Simulation summary

1. Pb (Fm-3m), mu star: 0.09: isotropic Eliashberg theory in PBEsol with spin-orbit coupling superconducting temperature by isotropic Eliashberg theory with spin-orbit coupling 7.9 K, superconducting gap with spin-orbit coupling 1.58 meV